Simulation summary

Within Boltzmann equation in r²SCAN+U, Mo₃LuLiO₈ in P6₃mc (temperature: 300) is found to have a mean phonon thermal conductivity κ_ph at 300 K calculated using r2SCAN with a Hubbard U correction of 7.40 W m-1 K-1, a r2SCAN+U BTE phonon thermal conductivity κ_ph in the direction of poorest heat conduction at 300 K of 5.23 W m-1 K-1, a r2SCAN+U Boltzmann-transport phonon thermal conductivity anisotropy factor (highest/lowest direction) at T = 300 K of 1.62, an average phonon linewidth-to-frequency ratio at 300 K from the Boltzmann transport equation with r2SCAN+U of 1.18 % and a proportion of κ_lat due to intermode phonon tunnelling at 300 K (Boltzmann transport, r²SCAN+U) of 3.61 %.